DFT results

According to PBEsol, TaMo₂ in Cmcm has a volume of the unit cell (Z = 4) of 192.0 Å³ and a volume per atom of 16.00 Å³.